First-principles data

1. cubic RuS2(100)/rhombohedral Cs2O(10-14): r2SCAN+rVV10 work of separation W_sep 0.475 J/m^2, shortest interfacial contact distance 3.38 Å, interfacial dipole 2.34 eV
2. Na5Zr2F13 (C2/m): r²SCAN V_zz at the Zr nucleus -3.63 ×10²¹ V/m², EFG asymmetry (Zr) 0.40, Zr quadrupolar coupling constant C_Q (absolute value) 15.4 MHz, highest ν_NQR(Zr) 4.50 MHz
3. monoclinic zirconium(IV) oxide (P21/c), Sr_{Zr}–Mg_{Zr}: HSE06 (remark: the host may rearrange around Mg_Zr–Sr_Zr(-2)) pair binding energy (Mg_{Zr}^0 + Sr_{Zr}^-2 → (Mg_{Zr}–Sr_{Zr})^-2, > 0 is attractive) 1.22 eV
4. BaYAgO3 (P21/m): r²SCAN elastic modulus c44 11.8 GPa, elastic modulus c55 11.9 GPa, elastic modulus c66 28.5 GPa, elastic modulus c15 7.8 GPa, elastic modulus c25 1.0 GPa, elastic modulus c35 -2.6 GPa
5. C10H8CoN6O4S2 (P-1), (100) surface plane, top layer 2 H (out of CH2O), then S and 2 C, from the bulk band edges: HSE06 surface IP 6.19 eV
6. hollandite titanium(IV) oxide: r2SCAN shifted to the HSE06 gap long-wavelength refractive index 2.17, optical dielectric constant 4.70, RI at 589 nm 2.25, optical birefringence (λ → ∞) 0.198, Δn(589 nm) 0.220, Abbe number V_d 20 [observed: TiO2 (anatase, I41/amd): refractive index 2.54 (at 550 nm, mean over crystal directions); TiO2 (rutile, P42/mnm): electronic permittivity 7 (single crystal, direction not clearly stated), size of the birefringence 0.2869 (at 589 nm, 298 K)]
7. TaNb2O6 (P42/mnm): r²SCAN (remark: has imaginary modes) minimum phonon frequency (negative if imaginary) -67 cm-1
8. GeAs2O7 (P-1): r²SCAN conduction-band density-of-states effective mass 0.45 m_0, effective density of states in the conduction band at 300 K 7.6e+18 cm⁻³, spacing of the two lowest CBs 1.98 eV, hole effective mass m_h* 5.8 m_0, m_dh* 6.5 m_0, effective density of states in the valence band at 300 K 4.2e+20 cm⁻³
9. La4ZrN5 (I4), gap: HSE06, wavelength: 248, period: 100, width: 30, height: 150: Meep, on PBEsol extinction ratio of the wire-grid polariser at a wavelength of 248 nm 40.3 dB, wire-grid transmission for the passed polarisation at 248 nm 43 %
10. C12H24Br2CaN6O7 (C2): r2SCAN+rVV10 elastic modulus c44 6.6 GPa, elastic modulus c55 7.4 GPa, elastic modulus c66 8.4 GPa, elastic modulus c15 -5.7 GPa, elastic modulus c25 -1.0 GPa, elastic modulus c35 -3.3 GPa
11. AuCu (Pm-3m), +1.2% biaxial strain parallel to (001): r²SCAN density 14.90 g/cm³, average distance from each atom to its closest neighbor 2.662 Å, shortest Au nearest-neighbour distance 2.662 Å, longest center-to-vertex distance in the Au coordination polyhedron 2.662 Å, strain perpendicular to the (001) plane -2.419 % [observed: unstrained AuCu (tetra-auricupride, P4/mmm): density 15.03 g/cm³]
12. BiTaO4 (Pnna): an optimally tuned hybrid (PBE-based) optimally tuned short-range exact-exchange fraction 23.7 %, spatial spread of the Wannier orbital on which the hybrid functional is tuned 1.15 Å²
13. AlSnTaO6 (P-31c): r²SCAN ⟨V_Bader⟩(Al) 3.2 Å³, ⟨V_Bader⟩(Sn) 10.0 Å³, ⟨V_Bader⟩(Ta) 8.8 Å³, ⟨V_Bader⟩(O) 12.4 Å³
14. LaAg3 (Pmmn): r²SCAN σ_abs/V for a small spherical nanoparticle in water at λ = 400–700 nm 31 μm²/μm³, σ_abs/V for a small spherical nanoparticle in water at λ = 700–1350 nm 4.6 μm²/μm³
15. Zr6RuSn2 (P-62m), 99Ru Mössbauer effect: r²SCAN Ru IS vs. Ru metal 0.27 mm/s, quadrupole coupling eQV_zz at the Ru site 1.31 mm/s, V_zz at the Ru nucleus 16.9 ×10²¹ V/m², EFG asymmetry (Ru) 0.00
16. T-Mg3Mn2Al18: r²SCAN root-mean-square displacement of Mg along one axis at 298 K 0.110 Å, root-mean-square displacement of Mn along one axis at 298 K 0.071 Å, root-mean-square displacement of Al along one axis at 298 K 0.088 Å